{"formula": "VFe6Ge", "sg": "P4/mmm", "xc": "r2SCAN, with independent particles", "film extinction coefficient at 248 nm": 2.52, "n_film(248 nm)": 1.62}
{"formula": "Ca3 Sc1 Se6 Y2", "sg": "C2/m, #12", "xc": "DFT (r2SCAN)", "Ca-3d N(EF) per eV per Ca atom": 0.27, "Y-4d N(EF) per eV per Y atom": 0.90, "Sc-3d N(EF) per eV per Sc atom": 1.62, "Se-4p N(EF) per eV per Se atom": 0.057}
{"formula": "β-CuI", "sg": "P6₃mc, #186", "xc": "r2SCAN+rVV10 and r2SCAN", "square of the largest thickness-shear coupling factor k [%]": 0.5, "largest thin-film piezoelectric coefficient e31,f [C/m2]": 0.11, "highest piezoelectric harvester figure of merit [GPa]": 0.22}
{"formula": "C₁₅H₁₅Cl₅Cu₅N₃S₃", "sg": "Cm, #8", "xc": "r2SCAN+rVV10", "elastic constant C46 [GPa]": -8.1}